CoGeTe [No. 61], F_Te; r2SCAN with HSE06 band edges; unpaired electron number in the q = +1 state 0.00; unpaired electron number in the q = 0 state 1
Ni2RhIr2 [No. 164]; r2SCAN meta-GGA; theoretical band gap E_g 0.00 eV
ZnInF6 [R-3], +3.6% shear strain between [0001] and [1-100]; PET-MAD-S 1.6 (machine-learned potential); min. optical phonon freq. at Γ (imag. as negative) 122.6 cm^-1
Cs2RbLaF6 [No. 14]; r2SCAN shifted to the HSE06 gap; photon energy at which the direct absorption coefficient reaches 1 μm⁻¹ 8.57 eV; theoretical E_onset − E_g 0.42 eV; photon energy at which the direct absorption coefficient reaches 10 μm⁻¹ 9.23 eV; α at 589 nm (direct transitions only) 0.00 per μm; limiting efficiency of a 0.5-micrometre-thick solar cell based on the direct absorption spectrum 0.0 %
SrCaMgGa [No. 216]; DFT (PBEsol); cell volume per atom 28.4 Å³ per atom
SrInGa3 [Cmcm]; r2SCAN meta-GGA; average Sr Bader charge 1.36 e; average In Bader charge 0.11 e; average Ga Bader charge -0.49 e
Hg2P2Se6 [No. 15]; r2SCAN+rVV10; electric field gradient V_zz at P -0.85 ×10²¹ V/m²; asymmetry parameter of the electric field gradient at P 0.62
Hf4ZrN6 [C2/m], (10-1) surface; r2SCAN meta-GGA; surface formation energy 1.40 J/m^2
Mg5AgGa4 [No. 123]; r2SCAN meta-GGA; absorption cross section per unit volume of a small sphere in water from 400 to 700 nm 11 μm²/μm³; absorption cross section per unit volume of a small sphere in water from 700 to 1350 nm 0.74 μm²/μm³
Ca2ScAgS4 [No. 10]; HSE03; theoretical direct gap E_g,dir 1.928 eV
Sc5TiN6 [C2/m]; r2SCAN meta-GGA; average Sc Bader charge 1.84 e; average Ti Bader charge 1.98 e; average N Bader charge -1.86 e
ordered Mg0.25Zn0.75O [No. 8], p-type transport; r2SCAN + SOC; maximum PF/τ at room temperature 15 ×10¹⁰ W/(m K² s); maximum PF/τ at 600 K 39 ×10¹⁰ W/(m K² s); maximum PF/τ at 900 K 56 ×10¹⁰ W/(m K² s)